Simulation summary

According to r2SCAN, Li<sub>2</sub>YO<sub>6</sub>I (R-3) has a unit cell volume (hexagonal axes) of 346.5 Å³, a number of formula units Z of 3 and a volume per atom of 11.55 Å³.

According to PBEsol, GeSc<sub>2</sub>Te<sub>4</sub> (Cccm) has a conventional cell volume of 780.9 Å³ and a number of atoms in the cell of 28.

At the RPBE level, Mg3ZnO4 (Pm-3m) shows a volume of the conventional unit cell of 81.31 Å³ and a number of atoms in the cell of 8.

According to r2SCAN, CaCu<sub>2</sub>Ga (R-3m) has a unit cell volume (hexagonal axes, 12 atoms) of 226.9 Å³.

According to r2SCAN, ordered In<sub>0.5</sub>Ga<sub>1.5</sub>Te<sub>3</sub> (Cm) has a volume of the conventional unit cell of 766.8 Å³, a number of atoms in the cell of 20 and a volume per atom of 38.34 Å³.

At the LDA level, Mo3S5Se (Cm) shows a cell volume (18 atoms) of 311.4 Å³.

According to PET-MAD-S 1.6 (machine-learned potential), AgAu<sub>2</sub>Ga (F-43m) has a unit cell volume (Z = 4) of 276.7 Å³.

According to HSE06, Ti<sub>4</sub>ZrFe<sub>5</sub> (P4/mmm) has a unit-cell volume of 132.3 Å³ and a number of formula units Z of 1.